Simulation summary

formula	space group	system	method	remark	result
SrCaCoF7	Pnma	-	r2SCAN+U	-	Sr RMS displacement per axis at 298 K 0.101 Å; Ca RMS displacement per axis at 298 K 0.092 Å; Co RMS displacement per axis at 298 K 0.085 Å; F RMS displacement per axis at 298 K 0.133 Å
BaIrSn2Ge	I4mm	-	r2SCAN	-	Vzz at the Ge nucleus -10.8 ×10²¹ V/m²; Ge quadrupolar asymmetry parameter ηQ 0.00; absolute value of the nuclear quadrupole coupling constant of germanium 51.3 MHz; highest NQR transition frequency for Ge 8.56 MHz
LaSrZn	#107	-	r2SCAN	-	La 5d electron count per atom (filled states) 2.7; mean energy of the filled lanthanum 5d states measured from the Fermi level -1.08 eV; La 4f electron count per atom (filled states) 0.1; mean energy of the filled lanthanum 4f states measured from the Fermi level -0.85 eV; Zn 3d electron count per atom (filled states) 10; mean energy of the filled zinc 3d states measured from the Fermi level -7.16 eV
Bi2CaLa2	#127	-	r2SCAN+rVV10	-	Im ε_inter at ħω = 3 eV 12; Im ε_inter at ħω = 5 eV 8.8
MgPb3SeTe3	#38	-	PBEsol	doubtful	static εr 64.0
double perovskite strontium aluminum tantalate	-	ε = +2.4% along [001], all other strain components zero	LDA	-	lowest zone-centre optic mode frequency (negative when imaginary) -78.43 1/cm
AlCa3Pd3	#63	-	r2SCAN	-	calculated Eg 0.00 eV
Pb2SrTe3	#164	-	LDA	-	average volume per atom 33.7 Å^3/atom
glassy Zr33.33O66.67	-	Cl_i, mean value for the sites sampled	HSE06	this method missed its lab check; a learned potential made the glass; only 2 of 6 sites gave a value	EC − Et, vertical transition 0 → +1 5.32 eV; vertical charge transition level above the VBM, charge -1 to 0 0.23 eV; EC − Et, vertical transition -1 → 0 5.02 eV
ordered Mg0.25Hg0.75S	#215	-	HSE06 + SOC	-	S_undoped(900 K) -494 μV K⁻¹
Ta5W2	I4/mmm	spin-orbit: if heavy	Ziman's formula (on r2SCAN's electron-phonon coupling, with PBEsol's spin-orbit correction)	-	(1/ρ)(dρ/dT) of the phonon-limited resistivity at 300 K in r2SCAN with any SOC correction 0.354 % per K
AsBO5Pb	#144	element: Pb	r2SCAN, harmonic	-	RMS displacement of Pb along one axis at 298 K (r2SCAN) 0.106 Å